Crystal & Symmetry & Theory & Optical dielectric constant (real part, 633 nm) & ε$_{2}$ at 633 nm \\
\hline
V$_{12}$RhSi$_{3}$ & Pmmm & r²SCAN & -5.7 & 32 \\
V$_{4}$GeAsN$_{2}$ & P-6m2 & r²SCAN & -3.0 & 22 \\
TaNb$_{2}$W & P2/m & r²SCAN & -1.3 & 21 \\
Y$_{6}$IrCu$_{5}$ & Cmmm & r²SCAN & -2.7 & 8.2 \\
discandium carbide (Sc$_{2}$C) & R-3m & r²SCAN & 2.3 & 11 \\
LaAg2In & Fm-3m & r²SCAN & -10 & 13 \\
BaPt$_{2}$Ga$_{4}$ & Immm & r²SCAN & -7.9 & 15 \\
ScCu$_{4}$Si$_{2}$ & R-3m & r²SCAN & -6.1 & 7.4 \\
SrCu$_{2}$Ag$_{3}$ & P6/mmm & r²SCAN & -13 & 6.2 \\
LaYS$_{2}$ & R-3m & r²SCAN & -4.3 & 2.4 \\
Ti$_{3}$Nb$_{3}$Si$_{4}$ & Amm2 & r²SCAN & 1.5 & 20 \\
ZrTiSbAs & P63mc & r²SCAN & 5.1 & 18 \\
Nb$_{5}$Al$_{2}$Sb & I4/mcm & r²SCAN & 4.2 & 21 \\
Li2Ca3N6 & Pmma & r²SCAN & -5.4 & 5.8 \\
CaNi$_{5}$Sb$_{3}$ & Cmcm & r²SCAN & -6.1 & 15 \\
TiVMoMn & P4mm & r²SCAN & -1.5 & 27 \\
Sc$_{2}$TaAl$_{9}$ & P4/mmm & r²SCAN & -3.2 & 19 \\
Ta$_{2}$RuPd & P4/mmm & r²SCAN & 0.41 & 28 \\
Ba6PdPt2 & P-31m & r2SCAN+rVV10 & -1.8 & 8.3 \\
Y$_{2}$Pd$_{4}$InSi$_{3}$ & P-4m2 & r²SCAN & -5.0 & 12 \\
Sc$_{2}$MnIn & P4/mmm & r²SCAN & 3.8 & 13 \\
Ni$_{4}$Zn$_{3}$Si & P4/mmm & r²SCAN & -7.0 & 13 \\
Sc$_{4}$BBr$_{5}$ & C2/m & r²SCAN & 4.1 & 6.1 \\
Sr$_{4}$Ag$_{2}$Ga & R-3m & r²SCAN & -8.4 & 6.8 \\